Calculated properties

Task: estimate the LDA result for Li<sub>4</sub>Si<sub>2</sub>SeS<sub>5</sub> (space group #8).
Answer: cell volume V (24 atoms) 460.9 Å³

Q: What does PBEsol give for Cd3Mg2Se4Te (space group Imm2)?
A: The cell volume V is 568.0 Å³ and the number of atoms in the cell is 20.

Q: What does r2SCAN+rVV10 give for Pb<sub>4</sub>GeTe<sub>5</sub> (space group #79)?
A: The cell volume V is 658.4 Å³ and the number of atoms in the cell is 20.

Task: estimate the HSE06 result for Pb<sub>2</sub>Sn<sub>2</sub>Se<sub>2</sub>TeS (space group #8).
Answer: cell volume V 467.0 Å³, number of formula units Z 2 and volume per atom 29.19 Å³

Q: What does r2SCAN+U give for paramelaconite (Cu<sub>4</sub>O<sub>3</sub>)?
A: The cell volume V is 333.2 Å³ and the number of atoms in the cell is 28.

Q: What does r²SCAN give for Sm<sub>2</sub>WC<sub>2</sub> (space group #136)?
A: The cell volume V (20 atoms) is 340.0 Å³.

Task: estimate the PBEsol result for GeSi3 (space group Pmm2).
Answer: cell volume V 249.2 Å³ and number of atoms in the cell 12

Task: estimate the PET-OMAD-S (machine-learned potential) result for MgAu<sub>2</sub>Sn (space group #123).
Answer: cell volume V 75.80 Å³ and number of formula units Z 1

Q: What does LDA give for rock-salt scandium antimonide (space group #225)?
A: The cell volume V is 189.3 Å³ and the number of atoms in the cell is 8.

Task: estimate the r²SCAN result for Ti<sub>2</sub>N<sub>2</sub>O (space group #36).
Answer: cell volume V (Z = 4) 327.1 Å³

Q: What does HSE06 give for silver thioarsenate (space group #31)?
A: The cell volume V is 368.9 Å³, the number of atoms in the cell is 16 and the volume per atom is 23.06 Å³.

Task: estimate the PBEsol result for FeCr2Te4 (space group C2/m).
Answer: cell volume V (14 atoms) 292.4 Å³ and volume per atom 20.88 Å³

Task: estimate the r2SCAN+rVV10 result for AgBi<sub>2</sub>O<sub>2</sub>I<sub>3</sub> (space group #11).
Answer: cell volume V 434.2 Å³, number of formula units Z 2 and volume per atom 27.14 Å³

Task: estimate the r2SCAN+U result for TlCdCrF<sub>5</sub> (space group #47).
Answer: cell volume V 151.4 Å³ and number of formula units Z 1

Q: What does PBEsol give for MgGeZn<sub>2</sub>O<sub>4</sub> (space group #8)?
A: The cell volume V (Z = 2) is 195.8 Å³ and the volume per atom is 12.24 Å³.

Q: What does MACE-MPA-0 (machine-learned potential) give for 4H-silver (space group #194)?
A: The cell volume V (4 atoms) is 72.10 Å³.

Task: estimate the r²SCAN result for AgBiMoO<sub>5</sub> (space group #15).
Answer: cell volume V (Z = 4) 601.6 Å³

Task: estimate the r²SCAN result for Ti3ZnN (space group Pm-3m).
Answer: cell volume V (Z = 1) 68.20 Å³

Q: What does EAM (force field) give for Pd<sub>2</sub>Ag (space group #139)?
A: The cell volume V is 92.50 Å³ and the number of formula units Z is 2.

Q: What does MACE-MPA-0 (machine-learned potential) give for Sc<sub>2</sub>NbVO<sub>8</sub> (space group #119)?
A: The cell volume V (Z = 2) is 308.2 Å³.

Q: What does PET-OMAD-S (machine-learned potential) give for PbTe (space group P-6m2)?
A: The cell volume V (2 atoms) is 67.62 Å³ and the volume per atom is 33.81 Å³.

Q: What does r²SCAN give for Sc<sub>3</sub>Co<sub>2</sub>NiC<sub>3</sub> (space group #66)?
A: The cell volume V (Z = 4) is 467.3 Å³ and the volume per atom is 12.98 Å³.

Task: estimate the HSE06 result for TiCuAl<sub>2</sub> (space group #160).
Answer: cell volume V (hexagonal axes, Z = 3) 180.3 Å³ and volume per atom 15.03 Å³

Task: estimate the PBEsol result for fcc Ca (space group Fm-3m).
Answer: cell volume V (4 atoms) 158.1 Å³ and volume per atom 39.53 Å³